Simulation summary

Within r2SCAN+U and HSE06, double perovskite UNiSr$_2$O$_6$ is found to have a largest ω$_{LO}$ among the polar modes of 692 cm-1.
Within r2SCAN, Zn$_5$Ag$_4$Ca$_2$ [Fmmm, no. 69] is found to have an interband part of Im ε(ω) at a photon energy of 0.5 eV of 79, an interband part of Im ε(ω) at a photon energy of 0.75 eV of 52, an interband part of Im ε(ω) at a photon energy of 1 eV of 29, an interband part of Im ε(ω) at a photon energy of 1.25 eV of 18, an interband part of Im ε(ω) at a photon energy of 1.5 eV of 17 and an interband part of Im ε(ω) at a photon energy of 2 eV of 13.
AuMgSc [Pnma, no. 62] was studied in r2SCAN, where its Sc–Au nearest-neighbor distance equals 2.79 Å and its Mg–Au nearest-neighbor distance equals 2.92 Å.
Sn$_4$Fe$_2$La$_3$ [C2/m, no. 12] was studied in r2SCAN, where its mean atomic volume equals 26 Å³ per atom.